Simulation summary

Calculations on Na3AlH6 (P21/c) with r²SCAN yield an isochoric heat capacity (50 K) of 28 J/(mol K), an isochoric heat capacity (100 K) of 67 J/(mol K), an isochoric heat capacity (200 K) of 106 J/(mol K), an isochoric heat capacity (298 K) of 134 J/(mol K), an isochoric heat capacity (600 K) of 194 J/(mol K) and an isochoric heat capacity (1000 K) of 225 J/(mol K).
With r²SCAN, we obtain for MnCo6Al5 (Cmmm) an isochoric heat capacity (50 K) of 23 J/(mol K), an isochoric heat capacity (100 K) of 109 J/(mol K), an isochoric heat capacity (200 K) of 220 J/(mol K), an isochoric heat capacity (298 K) of 258 J/(mol K), an isochoric heat capacity (600 K) of 288 J/(mol K) and an isochoric heat capacity (1000 K) of 295 J/(mol K).
Calculations on MnCr$_{2}$SnO$_{6}$ (R3) with r²SCAN+U yield an isochoric heat capacity (50 K) of 16 J/(mol K), an isochoric heat capacity (100 K) of 60 J/(mol K), an isochoric heat capacity (200 K) of 141 J/(mol K), an isochoric heat capacity (298 K) of 186 J/(mol K), an isochoric heat capacity (600 K) of 230 J/(mol K) and an isochoric heat capacity (1000 K) of 242 J/(mol K).
With r²SCAN+rVV10, we obtain for beta-HfNBr (R-3m) an isochoric heat capacity (50 K) of 17.1 J/(mol K), an isochoric heat capacity (100 K) of 36.6 J/(mol K), an isochoric heat capacity (200 K) of 53.1 J/(mol K), an isochoric heat capacity (298 K) of 61.5 J/(mol K), an isochoric heat capacity (600 K) of 70.5 J/(mol K) and an isochoric heat capacity (1000 K) of 73.2 J/(mol K).
Calculations on Sc2VO5 (P1) with r²SCAN+U yield an isochoric heat capacity (50 K) of 12.8 J/(mol K), an isochoric heat capacity (100 K) of 49.6 J/(mol K), an isochoric heat capacity (200 K) of 113.6 J/(mol K), an isochoric heat capacity (298 K) of 148.0 J/(mol K), an isochoric heat capacity (600 K) of 183.2 J/(mol K) and an isochoric heat capacity (1000 K) of 193.6 J/(mol K).
With r²SCAN+rVV10, we obtain for pyrite-type manganese ditelluride (MnTe2) an isochoric heat capacity (50 K) of 35.7 J/(mol K), an isochoric heat capacity (100 K) of 59.7 J/(mol K), an isochoric heat capacity (200 K) of 70.5 J/(mol K), an isochoric heat capacity (298 K) of 72.9 J/(mol K), an isochoric heat capacity (600 K) of 74.4 J/(mol K) and an isochoric heat capacity (1000 K) of 74.7 J/(mol K). Experimentally, it has a heat capacity of 18.618 cal/(mol K) (298 K).
Calculations on 9R-barium manganite (BaMnO3) with r²SCAN+U yield an isochoric heat capacity (50 K) of 17.5 J/(mol K), an isochoric heat capacity (100 K) of 41.5 J/(mol K), an isochoric heat capacity (200 K) of 78.0 J/(mol K), an isochoric heat capacity (298 K) of 97.5 J/(mol K), an isochoric heat capacity (600 K) of 116.5 J/(mol K) and an isochoric heat capacity (1000 K) of 121.5 J/(mol K).
With r²SCAN+rVV10, we obtain for CsBiZnTe$_{3}$ (Cmcm) an isochoric heat capacity (50 K) of 91.8 J/(mol K), an isochoric heat capacity (100 K) of 129.0 J/(mol K), an isochoric heat capacity (200 K) of 144.0 J/(mol K), an isochoric heat capacity (298 K) of 147.0 J/(mol K), an isochoric heat capacity (600 K) of 148.8 J/(mol K) and an isochoric heat capacity (1000 K) of 149.4 J/(mol K).